First-principles data

PET-OMat-S (machine-learned potential) run on L12 Ir₃Nb finished: unit cell volume = 60.65 Å³, number of atoms in the cell = 4
MACE-MPA-0 (machine-learned potential) run on TaIr2Co (Ama2) finished: unit-cell volume = 227.2 Å³, number of atoms in the cell = 16, volume per atom = 14.20 Å³